Simulation summary

Task: estimate the r2SCAN+D4 result for Li4CdN2 (space group C2/m).
Answer: conventional cell volume (14 atoms) 152.7 Å³ and volume per atom 10.91 Å³

Task: estimate the PET-OMat-S (machine-learned potential) result for hafnium titanium carbide (HfTiC₂) (space group P4/mmm).
Answer: conventional cell volume 45.85 Å³ and number of atoms in the cell 4